Calculations on Rh on Zr's site in ZrO2 (space group P42/nmc) (in the growth that favours it most) with r2SCAN with HSE06 band edges (remark: further charges may be stable) yield a formation energy (EF = Eg/2) of 1.82 eV.

Calculations on intermetallic LaScPt2Cu (space group I-4m2) with r2SCAN yield a color coordinate L* of 72, an a* value of 3, a b* (CIELAB color) of 3 and a C* (CIELAB color) of 4.

With r2SCAN, we obtain for the lithium barium platinum oxide LiBa2PtO6 (space group Fm-3m) an energy above the hull (EAH) of 16 meV atom⁻¹, a cohesive energy Ec of 4.64 eV per atom, a mass density of 7.12 g cm⁻³ and a formation energy with SOC of -1.820 eV per atom.

With r2SCAN, we obtain for NaCuMnSe2S (space group Cmcm) a principal EFG component Vzz at the Na site of 0.16 ×10²¹ V/m², a ηQ(Na) of 0.93, an absolute value of the nuclear quadrupole coupling constant of sodium of 0.413 MHz, a position of the highest-frequency peak in the sodium NQR spectrum of 0.235 MHz, a principal EFG component Vzz at the Cu site of -0.44 ×10²¹ V/m² and a ηQ(Cu) of 0.53.

Calculations on HoBi2O4Cl (space group P4/mmm) with r2SCAN yield a √⟨u²⟩ per Cartesian component for Ho at 0 K of 0.031 Å, a √⟨u²⟩ per Cartesian component for Bi at 0 K of 0.030 Å, a √⟨u²⟩ per Cartesian component for O at 0 K of 0.055 Å and a √⟨u²⟩ per Cartesian component for Cl at 0 K of 0.065 Å.

With r2SCAN, we obtain for intermetallic Ti4Ni3 (space group R-3) a magnetization M of 0.00 μB/atom.

With r2SCAN+SOC, we obtain for hole transport in titanium selenide TiSe5 (space group Cmcm) (remark: The undoped crystal's own electrons and holes change the coefficient by 10 μV/K or more up to 10¹⁹ per cm³ at 300 K, up to 10¹⁹ at 600 K and up to 10²⁰ at 900 K, and the second set's often at heavier doping and lower temperature too. Those values, of which some even have their sign reversed, hang on the gap, and on giving electrons and holes the same relaxation time. r2SCAN usually makes a gap too narrow) a Seebeck coefficient (1e+19 cm⁻³ doping, 600 K) of 41 μV/K and a Seebeck coefficient (1e+20 cm⁻³ doping, 600 K) of 84 μV/K.

With r2SCAN+rVV10, we obtain for the PrMg(110)/La2O2Se(0001) interface, coincidence cell 4 (remark: this method failed a lab check: work of separation) a W_sep of 0.969 J m⁻².

Calculations on intermetallic UPd5Al2 (space group I4/mmm) with r2SCAN yield an average Bader volume per U atom of 18.9 Å^3, an average Bader volume per Pd atom of 19.6 Å^3 and an average Bader volume per Al atom of 6.0 Å^3.

With r2SCAN+rVV10, we obtain for Ba2As2Se5 (space group P21) a shear elastic modulus of 16 GPa and an E of 41 GPa.

With r2SCAN+rVV10, we obtain for the thallium thulium protactinium sulfide Tl2Tm2PaS6 (space group C2/m) a conduction-band effective mass of 1.80 m0.

Calculations on the hafnium manganese germanide HfMn6Ge6 (space group P6/mmm) with PBEsol yield a resistivity ρa at T = 300 K of 76 micro-ohm cm and a ρ (I ∥ c) at 300 K of 80 micro-ohm cm.